First-principles data

According to r²SCAN+rVV10, hexagonal Sc₅Si₃(101̄0) on top of cubic KZnF₃(110) (remark: this method failed a lab check: work of separation) has a work of separation of 2.14 J/m².